Task: estimate the r²SCAN result for PrAl₃(BO₃)₄ [C2/c, monoclinic].
Answer: 2p orbital population per O atom (occupied states) 5.0 and oxygen 2p band centre (filled states only, valence band top at zero) -3.04 eV

Task: estimate the r²SCAN result for Na₂U₂HfS₆ [C2/m, monoclinic].
Answer: 6d orbital population per U atom (occupied states) 2.1, 5f orbital population per U atom (occupied states) 3.1, centre of gravity of the occupied U 5f states with respect to the Fermi energy -0.72 eV, 5d orbital population per Hf atom (occupied states) 2.6, 3p orbital population per S atom (occupied states) 4.7 and centre of gravity of the occupied S 3p states with respect to the Fermi energy -3.99 eV

Task: estimate the r²SCAN result for KThO(AsO₄) [C2/c, monoclinic].
Answer: 4s orbital population per As atom (occupied states) 0.5, arsenic 4s band centre (filled states only, valence band top at zero) -8.65 eV, 4p orbital population per As atom (occupied states) 1.2, arsenic 4p band centre (filled states only, valence band top at zero) -5.15 eV, 2p orbital population per O atom (occupied states) 4.9 and oxygen 2p band centre (filled states only, valence band top at zero) -2.56 eV

Task: estimate the r2SCAN+rVV10 result for NaTl₃Se₂ [C2/m, monoclinic].
Answer: 6s orbital population per Tl atom (occupied states) 1.8, thallium 6s band centre (filled states only, valence band top at zero) -4.93 eV, 6p orbital population per Tl atom (occupied states) 1.1, 4p orbital population per Se atom (occupied states) 4.7 and selenium 4p band centre (filled states only, valence band top at zero) -1.92 eV